DFT results

Q: What does r²SCAN+rVV10 give for Te₂O₂F₄ [P2₁/c]?
A: The magnetic moment is 0.00 μB/formula unit.

Q: What does r²SCAN give for Th₄ZnGa₃ [Imm2] (remark: the magnetic order is undecided)?
A: The total spin moment is 1.35 μB per formula unit.

Q: What does LDA give for NiCu₃ [R-3m]?
A: The net moment is 0.00 μB/formula unit.

Q: What does r²SCAN give for monoclinic Pr₂SiO₄Te (remark: 4f moments left out)?
A: The net moment is 0.00 μB/formula unit.

Task: estimate the r²SCAN+rVV10 result for WSb2 [C2/m].
Answer: net moment 0.00 μB/formula unit

Q: What does r²SCAN give for TaCoOs [P63/mmc]?
A: The magnetic moment is 0.00 μB/formula unit.

Q: What does r²SCAN+rVV10 give for MoZn₁₆Sn₁₅Sb₁₆As₁₆ [P1] (remark: the magnetic order is undecided)?
A: The total magnetic moment is 2.00 μB/formula unit.

Task: estimate the GGA-PBE result for LiFe₆P₄ [P-6m2].
Answer: total spin moment 5.70 μB/formula unit

Task: estimate the GGA-PBEsol result for LiTi₂Zn₂Al [P4/mmm].
Answer: net moment 0.00 μB/formula unit

Q: What does vdW-DF-cx give for NbSCl [F-43m]?
A: The total magnetic moment is 0.00 μB/formula unit.

Task: estimate the r²SCAN+U result for Fe₂RuO₆ [P4₂/mnm].
Answer: net magnetic moment 0.00 μB per formula unit

Task: estimate the rVV10 result for NbMn₂S₆ [C2/m].
Answer: total magnetic moment 5.19 μB per formula unit

Task: estimate the MS-B86bl result for NiCu₃Al [Cm].
Answer: total magnetic moment 0.35 μB per formula unit

Q: What does r²SCAN give for NaYPu₂S₄ [P2/m]?
A: The total magnetic moment per formula unit is 0.00 μB.

Task: estimate the r²SCAN result for AlRuO₄ [I4₁md].
Answer: net magnetic moment 0.00 μB per formula unit

Task: estimate the r²SCAN result for CaMn₂Ga₉ [P6/mmm].
Answer: magnetic moment 0.00 μB per formula unit

Q: What does r²SCAN+rVV10 give for Pd₃Tl₂Se₂ [R-3m]?
A: The net moment is 0.00 μB/formula unit.

Task: estimate the r²SCAN result for Bi2NiPd4Te4 [P3m1].
Answer: total magnetic moment 0.00 μB per formula unit

Task: estimate the r²SCAN result for CsRbAu₂Cd [Imm2].
Answer: total magnetic moment per formula unit 0.00 μB

Task: estimate the r²SCAN result for LiCaAlP₂ [P2/m].
Answer: total magnetic moment 0.00 μB per formula unit

Task: estimate the r²SCAN+U+rVV10 result for Ag2CuPuCl8 [P-1].
Answer: total spin moment per formula unit 0.00 μB

Q: What does r²SCAN+rVV10 give for BaCuGa₃ [Cmcm]?
A: The net magnetic moment is 0.00 μB per formula unit.

Task: estimate the HSE result for chalcopyrite zinc tin antimonide.
Answer: total magnetic moment 0.00 μB per formula unit

Q: What does r²SCAN+rVV10 give for LiAl3Sb2Te2 [P-4m2]?
A: The magnetic moment is 0.00 μB per formula unit.

Q: What does r²SCAN give for BaCu4Se3 [R-3m]?
A: The magnetic moment per formula unit is 0.00 μB.

Q: What does r²SCAN+rVV10 give for NiSi₂Se₅F [P-1] (remark: the magnetic order is undecided)?
A: The magnetic moment is 0.00 μB per formula unit.

Task: estimate the GGA-PBE result for PrSmMg₂Ag₄ [P4/mmm] (remark: 4f moments left out).
Answer: net magnetic moment 0.00 μB per formula unit

Task: estimate the HSE result for Al2H6B3C3P5O20 [P21].
Answer: magnetic moment 0.00 μB per formula unit

Task: estimate the GGA-PBEsol result for InMnCl₃ [R3m] (remark: not the ground state).
Answer: magnetic moment 5.0 μB per formula unit

Task: estimate the r²SCAN result for Sr₆PdCu [R-3].
Answer: total spin moment 0.2 μB/formula unit

Q: What does HSE give for zinc-blende gallium mononitride [F-43m]?
A: The total magnetic moment is 0.00 μB per formula unit.

Task: estimate the PBEsol+SOC result for TiMnSn₂O₈ [Immm] (remark: another spin order may be lower).
Answer: net moment per formula unit 3.00 μB